First-principles data

Formula  Symmetry  Theory  Result
C$_5$H$_5$N$_5$O$_2$  P-1  r²SCAN+rVV10 shifted to the HSE06 gap  refractive index at 589 nm (nearly perpendicular to the bc plane) 1.52; refractive index at 589 nm (along c) 2.15; refractive index at 589 nm (at 6° from b) 3.14
EuSbO$_2$I  Cmcm  r²SCAN shifted to the HSE06 gap  refractive index at 589 nm (along a) 2.41; refractive index at 589 nm (along b) 2.35; refractive index at 589 nm (along c) 2.38
MgAu$_2$F$_{12}$  P-4m2  r²SCAN+rVV10 shifted to the HSE06 gap  refractive index at 589 nm (across c) 1.85; refractive index at 589 nm (along c) 1.79
C$_7$H$_5$Cl$_3$O  P2$_1$/c  r²SCAN+rVV10 shifted to the HSE06 gap  refractive index at 589 nm (along b) 1.65; refractive index at 589 nm (at 22° from a) 1.87; refractive index at 589 nm (at 52° from c) 1.96
BaLa3Ti4O12  P1  r²SCAN+U shifted to the HSE06 gap  refractive index at 589 nm (at 3° from c) 1.41; refractive index at 589 nm (at 42° from a) 1.36; refractive index at 589 nm (at 42° from b) 2.29
In3SbSe6  P21/m  r²SCAN+rVV10 shifted to the HSE06 gap  refractive index at 589 nm (nearly perpendicular to the bc plane) 3.74; refractive index at 589 nm (along b) 4.04; refractive index at 589 nm (at 8° from c) 4.40
Gd$_6$PuO$_{12}$  R-3  r²SCAN shifted to the HSE06 gap  refractive index at 589 nm (across c) 2.14; refractive index at 589 nm (along c) 2.09
AgCrF$_7$  Pnma  r²SCAN shifted to the HSE06 gap  refractive index at 589 nm (along a) 2.64; refractive index at 589 nm (along b) 1.94; refractive index at 589 nm (along c) 2.12
C$_{16}$H$_{16}$N$_2$O$_2$  P-1  r²SCAN+rVV10 shifted to the HSE06 gap  refractive index at 589 nm (at 43° from c) 1.54; refractive index at 589 nm (at 31° from a) 1.91; refractive index at 589 nm (at 33° from b) 2.20
SrAtF  P4/nmm  r²SCAN+rVV10 shifted to the HSE06 gap  refractive index at 589 nm (across c) 2.08; refractive index at 589 nm (along c) 1.99
SrCmAtO$_6$  P-31c  r²SCAN shifted to the HSE06 gap  refractive index at 589 nm (across c) 2.46; refractive index at 589 nm (along c) 2.11
Al$_7$Se$_{10}$  R32  r²SCAN+rVV10 shifted to the HSE06 gap  refractive index at 589 nm (across c) 2.46; refractive index at 589 nm (along c) 2.47
ZrP$_2$Se$_7$  Fddd  r²SCAN+rVV10 shifted to the HSE06 gap  refractive index at 589 nm (along a) 3.05; refractive index at 589 nm (along b) 3.15; refractive index at 589 nm (along c) 3.35
C$_{16}$H$_{10}$N$_4$  C2  r²SCAN+rVV10 shifted to the HSE06 gap  refractive index at 589 nm (along b) 1.74; refractive index at 589 nm (at 19° from c) 2.15; refractive index at 589 nm (at 34° from a) 2.29
MgCr$_2$O$_2$(PO$_4$)$_2$  P1  r²SCAN+U shifted to the HSE06 gap  refractive index at 589 nm (at 12° from c) 1.49; refractive index at 589 nm (at 16° from b) 2.01; refractive index at 589 nm (at 39° from a) 2.04
LiNi$_2$TeO$_6$  R3  r²SCAN+U shifted to the HSE06 gap  refractive index at 589 nm (across c) 2.49; refractive index at 589 nm (along c) 2.34
double perovskite Sr$_2$LaBiO$_6$  -  r²SCAN shifted to the HSE06 gap  refractive index at 589 nm (nearly perpendicular to the ab plane) 2.03; refractive index at 589 nm (at 5° from a) 2.05; refractive index at 589 nm (along b) 2.05
HfNAt  Pmmn  r²SCAN+rVV10 shifted to the HSE06 gap  refractive index at 589 nm (along a) 2.97; refractive index at 589 nm (along b) 2.56; refractive index at 589 nm (along c) 2.54
Ba$_2$CuGaS$_4$  P2$_1$/m  r²SCAN shifted to the HSE06 gap  refractive index at 589 nm (along b) 2.48; refractive index at 589 nm (perpendicular to the bc plane) 2.51; refractive index at 589 nm (along c) 2.56
WMoTe$_2$Se$_2$  P-6m2  r²SCAN+rVV10 shifted to the HSE06 gap  refractive index at 589 nm (across c) 4.48; refractive index at 589 nm (along c) 3.65
Rb2SrCd2O4  C2/m  r²SCAN shifted to the HSE06 gap  refractive index at 589 nm (at 20° from a) 1.85; refractive index at 589 nm (along b) 1.87; refractive index at 589 nm (at 59° from c) 2.06
Ca$_3$La$_2$N$_4$  C2/m  r²SCAN shifted to the HSE06 gap  refractive index at 589 nm (at 43° from c) 2.31; refractive index at 589 nm (at 15° from a) 3.28; refractive index at 589 nm (along b) 4.17
BiTiBO5  C2/c  r²SCAN shifted to the HSE06 gap  refractive index at 589 nm (at 3° from a) 2.43; refractive index at 589 nm (along b) 2.49; refractive index at 589 nm (nearly perpendicular to the ab plane) 2.49
FeThCl$_6$  C2/c  r²SCAN+U+rVV10 shifted to the HSE06 gap  refractive index at 589 nm (nearly perpendicular to the ab plane) 1.82; refractive index at 589 nm (along b) 1.87; refractive index at 589 nm (at 8° from a) 1.88